First-principles data

When ZrW₂O₈ in C2/m, No. 12 is calculated with r²SCAN+rVV10, the atomisation energy per atom including spin-orbit effects is 6.73 eV atom⁻¹.